SrVSbO6 (space group P-31c) was studied in r2SCAN, where its convex hull distance ΔE_hull equals 82 meV per atom, its cohesive energy E_c equals 5.26 eV per atom, its mass per unit volume equals 4.80 g cm⁻³ and its energy of formation including the spin-orbit interaction equals -2.365 eV per atom.
NaCuNpBr6 (space group P-31c) was studied in r²SCAN+U+rVV10, where its convex hull distance ΔE_hull equals 22 meV per atom and its mass per unit volume equals 5.07 g cm⁻³.
LiAg2Bi3Se6 (space group C2/m) was studied in r²SCAN+rVV10, where its convex hull distance ΔE_hull equals 2 meV per atom, its cohesive energy E_c equals 3.15 eV per atom, its mass per unit volume equals 7.56 g cm⁻³ and its energy of formation including the spin-orbit interaction equals -0.429 eV per atom.
Within r2SCAN, Cu2InBSe4 (space group I-4) is found to have a convex hull distance ΔE_hull of 51 meV per atom, a cohesive energy E_c of 3.66 eV per atom and a mass per unit volume of 5.73 g cm⁻³.
TaVRu2Sb2 (space group Pm) was studied in r2SCAN, where its convex hull distance ΔE_hull equals 14 meV per atom, its cohesive energy E_c equals 5.44 eV per atom, its mass per unit volume equals 9.99 g cm⁻³ and its energy of formation including the spin-orbit interaction equals -0.380 eV per atom.
Within r²SCAN+rVV10, Th(SO4)2·9H2O (space group P21/m) is found to have a convex hull distance ΔE_hull of 0.0 meV per atom, a cohesive energy E_c of 4.14 eV per atom, a mass per unit volume of 2.85 g cm⁻³ and an energy of formation including the spin-orbit interaction of -1.431 eV per atom. In experiments on Th(SO4)2(H2O)9 (monoclinic), the density is 2.8 g/cm³.
Within r2SCAN, leonardsenite (MgAlF5·2H2O) is found to have a convex hull distance ΔE_hull of 0.0 meV per atom, a cohesive energy E_c of 4.47 eV per atom and a mass per unit volume of 2.54 g cm⁻³.
H2Se (space group Pbcm) was studied in r²SCAN+rVV10, where its convex hull distance ΔE_hull equals 0.0 meV per atom, its cohesive energy E_c equals 2.47 eV per atom and its mass per unit volume equals 2.77 g cm⁻³. Experimentally, H2Se (phase not stated) has a density of 2.456 g/cm³ (103 K).
N2H7I (space group Pbcn) was studied in r²SCAN+rVV10, where its convex hull distance ΔE_hull equals 0.0 meV per atom, its cohesive energy E_c equals 3.19 eV per atom, its mass per unit volume equals 2.12 g cm⁻³ and its energy of formation including the spin-orbit interaction equals -0.443 eV per atom.
Cs2PaCl2F4 (space group C2/m) was studied in r²SCAN+rVV10, where its convex hull distance ΔE_hull equals 75 meV per atom, its cohesive energy E_c equals 4.91 eV per atom, its mass per unit volume equals 4.66 g cm⁻³ and its energy of formation including the spin-orbit interaction equals -3.285 eV per atom.
BaSr3I8 (space group R-3m) was studied in r²SCAN+rVV10, where its convex hull distance ΔE_hull equals 40 meV per atom, its cohesive energy E_c equals 3.58 eV per atom, its mass per unit volume equals 4.18 g cm⁻³ and its energy of formation including the spin-orbit interaction equals -1.925 eV per atom.
Within r²SCAN+rVV10, K3SbS3 (space group P213) is found to have a convex hull distance ΔE_hull of 0.0 meV per atom, a cohesive energy E_c of 3.29 eV per atom, a mass per unit volume of 2.69 g cm⁻³ and an energy of formation including the spin-orbit interaction of -1.171 eV per atom.